1. orthorhombic BiLa$_{12}$Ni$_{5}$ (Immm): DFT (r2SCAN) La 5d projected DOS at the Fermi level (states/eV per La atom) 0.93, La 4f projected DOS at the Fermi level (states/eV per La atom) 0.099, Ni 3d projected DOS at the Fermi level (states/eV per Ni atom) 0.24, Bi 6s projected DOS at the Fermi level (states/eV per Bi atom) 0.025, Bi 6p projected DOS at the Fermi level (states/eV per Bi atom) 0.27
2. hexagonal C$_{2}$InNb$_{4}$Zn (P$\bar{6}$m2): BEEF-vdW density of states N(E) averaged over approximately E$_{F}$ ± 0.2 eV 0.406 states/eV per atom
3. monoclinic CaGeSe$_{2}$ (Pm): HSE06 with spin–orbit coupling thermopower of the undoped material at 600 K assuming DOS-proportional scattering -55 uV/K, thermopower of the undoped material at 900 K assuming DOS-proportional scattering -165 uV/K
4. Fe3B2 (P4/mbm): DFT (r2SCAN) fractional change in magnetic moment per fractional change in volume 0.81, bulk modulus 237 GPa